{"compound": "Al6Si5", "space_group": "#167", "system": "-1.6% biaxial strain in the (0001) plane", "method": "DFT-r2SCAN", "lowest ω_opt(Γ) (< 0 if imaginary) [cm-1]": 68.75}
{"compound": "MnAg2AuS4", "space_group": "#121", "method": "DFT-PBEsol", "lowest ω_opt(Γ) (< 0 if imaginary) [cm-1]": -45.79}
{"compound": "BaSr2Zn3O6", "space_group": "#5", "system": "at 4.5 GPa", "method": "DFT-r2SCAN", "lowest ω_opt(Γ) (< 0 if imaginary) [cm-1]": 57.87, "average electronic part of the relative permittivity": 3.741, "directionally averaged long-wavelength refractive index": 1.934}
{"compound": "InGa5Se5S", "space_group": "#8", "system": "at 3 GPa", "method": "r2SCAN+D3(BJ)", "lowest ω_opt(Γ) (< 0 if imaginary) [cm-1]": 55.16}
{"compound": "3R graphite (carbon)", "system": "-2.4% biaxial strain in the (0001) plane", "method": "rev-vdW-DF2", "lowest ω_opt(Γ) (< 0 if imaginary) [cm-1]": 844.6}
{"compound": "Ti6GaSi", "space_group": "#200", "method": "DFT-PBEsol", "lowest ω_opt(Γ) (< 0 if imaginary) [cm-1]": 157.5}
{"compound": "Zr3SnH", "space_group": "#221", "method": "DFT-PBEsol", "lowest ω_opt(Γ) (< 0 if imaginary) [cm-1]": 148.3}
{"compound": "ZrSnBr8", "space_group": "#3", "method": "MACE-MPA-0+D3(BJ) (machine-learned potential)", "lowest ω_opt(Γ) (< 0 if imaginary) [cm-1]": 31.68}
{"compound": "Sc4Ti2MgZnN2", "space_group": "#139", "method": "DFT-PBEsol", "lowest ω_opt(Γ) (< 0 if imaginary) [cm-1]": 41.94}
{"compound": "WRuIrRh", "space_group": "Pmmm", "method": "DFT-HSE06", "lowest ω_opt(Γ) (< 0 if imaginary) [cm-1]": 71.74}
{"compound": "MnCoPtAl", "space_group": "#216", "method": "DFT-r2SCAN", "lowest ω_opt(Γ) (< 0 if imaginary) [cm-1]": 184.0}
{"compound": "CdHg2STe2", "space_group": "#156", "method": "PET-OMat-S (machine-learned potential)", "lowest ω_opt(Γ) (< 0 if imaginary) [cm-1]": 19.09, "isotropic average of the lattice thermal conductivity tensor at 300 K [W m-1 K-1]": 0.694, "κ_lat ⊥ c at 300 K [W m-1 K-1]": 0.737, "κL along the c axis at 300 K [W m-1 K-1]": 0.607, "directionally averaged lattice thermal conductivity at 300 K without isotope scattering [W m-1 K-1]": 0.696}
{"compound": "LiHfPtAl", "space_group": "F-43m", "method": "PET-OMAD-S (machine-learned potential)", "lowest ω_opt(Γ) (< 0 if imaginary) [cm-1]": 146.6, "isotropic average of the lattice thermal conductivity tensor at 300 K [W m-1 K-1]": 11.32, "directionally averaged lattice thermal conductivity at 300 K without isotope scattering [W m-1 K-1]": 11.47}
{"compound": "SrGaH5", "space_group": "#216", "method": "DFT-r2SCAN", "lowest ω_opt(Γ) (< 0 if imaginary) [cm-1]": 89.66}
{"compound": "Au2CdI4", "space_group": "#121", "system": "on the lattice of Ag2CdI4", "method": "DFT-PBEsol", "lowest ω_opt(Γ) (< 0 if imaginary) [cm-1]": 18.25}
{"compound": "BaPdAlGa", "space_group": "#160", "method": "DFT-PBEsol", "lowest ω_opt(Γ) (< 0 if imaginary) [cm-1]": 67.55}